Formula; Symmetry; System; Theory; Remark; Result
Al3Sc (111)/YOF (0001) interface; -; -; r2SCAN+rVV10; this method failed a lab check: a work of adhesion's change between two substrates; "ideal work of separation 0.47 J/m^2; W_adh (upper limit 2 × metal surface energy) 0.47 J/m^2; equilibrium contact angle 133 degrees"
orthorhombic potassium platinum sulfide K2PtS2; Cmc21; at 1 GPa; r2SCAN; -; static dielectric constant 7.9